[r2SCAN+SOC] orthorhombic TiGeO4 in Cmmm, holes: S (300 K, doping 1e+18 cm⁻³) = 563 μV K⁻¹, S (300 K, doping 1e+19 cm⁻³) = 366 μV K⁻¹, S (300 K, doping 1e+20 cm⁻³) = 179 μV K⁻¹, S (300 K, doping 1e+21 cm⁻³) = 53 μV K⁻¹
[HSE06+SOC] orthorhombic Sr2PO3N in Pnma, holes: S (300 K, doping 1e+18 cm⁻³) = 651 μV K⁻¹, S (300 K, doping 1e+19 cm⁻³) = 453 μV K⁻¹, S (300 K, doping 1e+20 cm⁻³) = 255 μV K⁻¹, S (300 K, doping 1e+21 cm⁻³) = 71 μV K⁻¹
[HSE06+SOC] triclinic SrBi6V4O20 in P-1, mobile electrons (remark: The electrons are so heavy that they may hop rather than move in bands, which the calculation assumes): S (300 K, doping 1e+18 cm⁻³) = -709 μV K⁻¹, S (300 K, doping 1e+19 cm⁻³) = -510 μV K⁻¹, S (300 K, doping 1e+20 cm⁻³) = -311 μV K⁻¹, S (300 K, doping 1e+21 cm⁻³) = -104 μV K⁻¹
[HSE06+SOC] ZnSc2O4 spinel, holes: S (300 K, doping 1e+18 cm⁻³) = 700 μV K⁻¹, S (300 K, doping 1e+19 cm⁻³) = 502 μV K⁻¹, S (300 K, doping 1e+20 cm⁻³) = 306 μV K⁻¹, S (300 K, doping 1e+21 cm⁻³) = 126 μV K⁻¹
[r2SCAN+SOC] orthorhombic BiInS3 in Pnma, holes: S (300 K, doping 1e+18 cm⁻³) = 660 μV K⁻¹, S (300 K, doping 1e+19 cm⁻³) = 463 μV K⁻¹, S (300 K, doping 1e+20 cm⁻³) = 275 μV K⁻¹, S (300 K, doping 1e+21 cm⁻³) = 122 μV K⁻¹
[HSE06+SOC] triclinic Bi3W2SbO12 in P1, mobile electrons: S (300 K, doping 1e+18 cm⁻³) = -528 μV K⁻¹, S (300 K, doping 1e+19 cm⁻³) = -331 μV K⁻¹, S (300 K, doping 1e+20 cm⁻³) = -147 μV K⁻¹, S (300 K, doping 1e+21 cm⁻³) = -35 μV K⁻¹
[HSE06+SOC] X1 phase yttrium orthosilicate, mobile electrons: S (300 K, doping 1e+18 cm⁻³) = -482 μV K⁻¹, S (300 K, doping 1e+19 cm⁻³) = -287 μV K⁻¹, S (300 K, doping 1e+20 cm⁻³) = -124 μV K⁻¹, S (300 K, doping 1e+21 cm⁻³) = -55 μV K⁻¹
[r2SCAN+SOC] orthorhombic BaMgAs2 in Fmm2, mobile electrons (remark: The undoped crystal's own electrons and holes change the coefficient by 10 μV/K or more up to 10¹⁹ per cm³ at 300 K, up to 10¹⁹ at 600 K and up to 10²⁰ at 900 K, and the second set's often at heavier doping and lower temperature too. Those values hang on the gap, and on giving electrons and holes the same relaxation time. r2SCAN usually makes a gap too narrow. HSE06 gives these bands a gap of 0.12 eV): S (300 K, doping 1e+18 cm⁻³) = -106 μV K⁻¹, S (300 K, doping 1e+19 cm⁻³) = -94 μV K⁻¹, S (300 K, doping 1e+20 cm⁻³) = -40 μV K⁻¹
[r2SCAN+SOC] monoclinic YZrF7 in P2_1, holes (remark: The holes are so heavy that they may hop rather than move in bands, which the calculation assumes): S (300 K, doping 1e+18 cm⁻³) = 760 μV K⁻¹, S (300 K, doping 1e+19 cm⁻³) = 561 μV K⁻¹, S (300 K, doping 1e+20 cm⁻³) = 362 μV K⁻¹, S (300 K, doping 1e+21 cm⁻³) = 158 μV K⁻¹
[r2SCAN+SOC] cubic LiMg2Ga in Fm-3m, mobile electrons (remark: The undoped crystal's own electrons and holes change the coefficient by 10 μV/K or more up to 10²¹ per cm³ at 300 K, up to 10²¹ at 600 K and up to 10²¹ at 900 K, and the second set's often at heavier doping and lower temperature too. Those values hang on the overlap, and on giving electrons and holes the same relaxation time. r2SCAN can close a real gap. HSE06 gives these bands no gap): S (300 K, doping 1e+18 cm⁻³) = -1 μV K⁻¹, S (300 K, doping 1e+19 cm⁻³) = -1 μV K⁻¹, S (300 K, doping 1e+20 cm⁻³) = -2 μV K⁻¹, S (300 K, doping 1e+21 cm⁻³) = -5 μV K⁻¹
[r2SCAN+SOC] rhombohedral yttrium orthoaluminate in R-3c, holes: S (300 K, doping 1e+18 cm⁻³) = 566 μV K⁻¹, S (300 K, doping 1e+19 cm⁻³) = 371 μV K⁻¹, S (300 K, doping 1e+20 cm⁻³) = 195 μV K⁻¹, S (300 K, doping 1e+21 cm⁻³) = 111 μV K⁻¹
[r2SCAN+SOC] LiCaGaN2 in P21/c, holes: S (300 K, doping 1e+18 cm⁻³) = 602 μV K⁻¹, S (300 K, doping 1e+19 cm⁻³) = 406 μV K⁻¹, S (300 K, doping 1e+20 cm⁻³) = 225 μV K⁻¹, S (300 K, doping 1e+21 cm⁻³) = 81 μV K⁻¹
[HSE06+SOC] tetragonal Sr3Zr2O7 in I4/mmm, mobile electrons: S (300 K, doping 1e+18 cm⁻³) = -480 μV K⁻¹, S (300 K, doping 1e+19 cm⁻³) = -282 μV K⁻¹, S (300 K, doping 1e+20 cm⁻³) = -95 μV K⁻¹, S (300 K, doping 1e+21 cm⁻³) = -20 μV K⁻¹
[HSE06+SOC] orthorhombic SrMgSi in Pnma, holes: S (300 K, doping 1e+18 cm⁻³) = 431 μV K⁻¹, S (300 K, doping 1e+19 cm⁻³) = 245 μV K⁻¹, S (300 K, doping 1e+20 cm⁻³) = 114 μV K⁻¹, S (300 K, doping 1e+21 cm⁻³) = 34 μV K⁻¹
[r2SCAN+SOC] SbO(AsO4) in P212121, holes (remark: The holes are so heavy that they may hop rather than move in bands, which the calculation assumes): S (300 K, doping 1e+18 cm⁻³) = 766 μV K⁻¹, S (300 K, doping 1e+19 cm⁻³) = 567 μV K⁻¹, S (300 K, doping 1e+20 cm⁻³) = 368 μV K⁻¹, S (300 K, doping 1e+21 cm⁻³) = 165 μV K⁻¹
[HSE06+SOC] 1:2 ordered perovskite barium magnesium tantalate, holes: S (300 K, doping 1e+18 cm⁻³) = 739 μV K⁻¹, S (300 K, doping 1e+19 cm⁻³) = 541 μV K⁻¹, S (300 K, doping 1e+20 cm⁻³) = 344 μV K⁻¹, S (300 K, doping 1e+21 cm⁻³) = 158 μV K⁻¹
[r2SCAN+SOC] Nb2Co2GaSb in I-42d, electrons (remark: The undoped crystal's own electrons and holes change the coefficient by 10 μV/K or more up to 10¹⁹ per cm³ at 900 K, and the second set's often at heavier doping and lower temperature too. Those values hang on the gap, and on giving electrons and holes the same relaxation time. HSE06 gives these bands a gap of 1.22 eV): S (300 K, doping 1e+18 cm⁻³) = -527 μV K⁻¹, S (300 K, doping 1e+19 cm⁻³) = -337 μV K⁻¹, S (300 K, doping 1e+20 cm⁻³) = -190 μV K⁻¹, S (300 K, doping 1e+21 cm⁻³) = -96 μV K⁻¹
[r2SCAN+SOC] orthorhombic ScSbO4 in Cmmm, mobile electrons: S (300 K, doping 1e+18 cm⁻³) = -370 μV K⁻¹, S (300 K, doping 1e+19 cm⁻³) = -184 μV K⁻¹, S (300 K, doping 1e+20 cm⁻³) = -55 μV K⁻¹
[r2SCAN+SOC] monoclinic lithium fluorosulfonate in C2/m, holes (remark: The holes are so heavy that they may hop rather than move in bands, which the calculation assumes): S (300 K, doping 1e+18 cm⁻³) = 735 μV K⁻¹, S (300 K, doping 1e+19 cm⁻³) = 537 μV K⁻¹, S (300 K, doping 1e+20 cm⁻³) = 340 μV K⁻¹, S (300 K, doping 1e+21 cm⁻³) = 151 μV K⁻¹
[HSE06+SOC] triclinic BaMgZn2F8 in P-1, mobile electrons: S (300 K, doping 1e+18 cm⁻³) = -416 μV K⁻¹, S (300 K, doping 1e+19 cm⁻³) = -224 μV K⁻¹, S (300 K, doping 1e+20 cm⁻³) = -74 μV K⁻¹
[HSE06+SOC] monoclinic SrBiO3 in C2/m, mobile electrons: S (300 K, doping 1e+18 cm⁻³) = -358 μV K⁻¹, S (300 K, doping 1e+19 cm⁻³) = -173 μV K⁻¹, S (300 K, doping 1e+20 cm⁻³) = -68 μV K⁻¹
[HSE06+SOC] low-temperature monoclinic BaBiO3 in P21/c, electrons: S (300 K, doping 1e+18 cm⁻³) = -337 μV K⁻¹, S (300 K, doping 1e+19 cm⁻³) = -170 μV K⁻¹, S (300 K, doping 1e+20 cm⁻³) = -72 μV K⁻¹
[HSE06+SOC] triclinic Hg2P2O7·2H2O in P-1, mobile electrons: S (300 K, doping 1e+18 cm⁻³) = -407 μV K⁻¹, S (300 K, doping 1e+19 cm⁻³) = -216 μV K⁻¹, S (300 K, doping 1e+20 cm⁻³) = -70 μV K⁻¹
[r2SCAN+SOC] hexagonal Bi(CO3)F in P-62m, mobile electrons: S (300 K, doping 1e+18 cm⁻³) = -565 μV K⁻¹, S (300 K, doping 1e+19 cm⁻³) = -367 μV K⁻¹, S (300 K, doping 1e+20 cm⁻³) = -177 μV K⁻¹, S (300 K, doping 1e+21 cm⁻³) = -59 μV K⁻¹